According to r2SCAN, La2GaAl (space group Amm2) has a 400–700 nm absorption cross section per volume of a sphere in water in the small-particle limit of 19 μm²/μm³ and a 700–1350 nm absorption cross section per volume of a sphere in water in the small-particle limit of 6.1 μm²/μm³.
According to r2SCAN, CaScAg<sub>2</sub> (space group P4/mmm, tetragonal) has a 400–700 nm absorption cross section per volume of a sphere in water in the small-particle limit of 36 μm²/μm³ and a 700–1350 nm absorption cross section per volume of a sphere in water in the small-particle limit of 8.6 μm²/μm³.